Computed values

Crystal, Symmetry, Case, Method, Result
gadolinium iron boride GdFeB4, Pbam, -, DFT-r2SCAN, bulk modulus B 192 GPa
Ta5MoN6, P-6, -, PET-OMAD-S (machine-learned potential), bulk modulus B 301 GPa
sodium lanthanum ruthenium oxide NaLaRu2O6, P4/mmm, -, DFT-r2SCAN, lattice parameter a 3.914 Å; unit cell dimension c 7.860 Å; ρ_calc 6.346 g/cc; mean nearest-neighbour distance 2.104 Å
intermetallic Ag8Zn2In, C2/m, -, DFT-r2SCAN, 4d orbital population per Ag atom (occupied states) 9.9; EF-referenced center of mass of the occupied Ag 4d partial DOS -5.07 eV; 3d orbital population per Zn atom (occupied states) 10; EF-referenced center of mass of the occupied Zn 3d partial DOS -7.72 eV; 5s orbital population per In atom (occupied states) 1.5; EF-referenced center of mass of the occupied In 5s partial DOS -5.86 eV
HfTaTc2, Fm-3m, -, DFT-r2SCAN, DOS at EF 0.78 per eV per atom
InxAl1−xAs (x = 0.375)/AlAs1−xSbx (x = 0.375) heterojunction grown on GaAs0.6875Sb0.3125(001), -, -, HSE06+SOC, conduction band offset ΔEc (positive if lower in In0.375Al0.625As) 0.059 eV; valence band offset ΔEv (positive if lower in AlAs0.625Sb0.375) -0.296 eV; calculated Eg(In0.375Al0.625As) 1.741 eV; calculated Eg(AlAs0.625Sb0.375) 1.504 eV
MoSi, P213, on the lattice of VSi, MACE-MPA-0 (machine-learned potential), wavenumber of the lowest-lying optical phonon at the Brillouin zone centre (negative if imaginary) 126.0 cm-1
Ta4SiC2As, P-6m2, -, PET-OMat-S (machine-learned potential), bulk modulus B 209 GPa
CuNiSnO4, Imma, -, r²SCAN+U, energy above the convex hull 102 meV/atom; ρ_calc 6.36 g/cc; SOC-corrected formation energy -1.332 eV atom⁻¹
mercury indium sulfide Hg2In2S, R-3m, (20-25) face, r²SCAN+rVV10, workfunction 4.08 eV
tetragonal MgF2(101)/InSe(0001) (P63/mmc) heterostructure, -, -, r²SCAN+rVV10 with HSE06 band edges, valence band offset ΔEv (positive if lower in InSe) -4.64 eV; conduction band offset ΔEc (positive if lower in InSe) 3.87 eV
SiC(110) (F-43m)/trigonal BaMg2Sb2(0001), -, -, r²SCAN+rVV10, ideal work of separation (W_sep) 1.58 J/m^2; minimum atom–atom distance between film and substrate 2.14 Å; interface dipole potential step ΔV 1.46 eV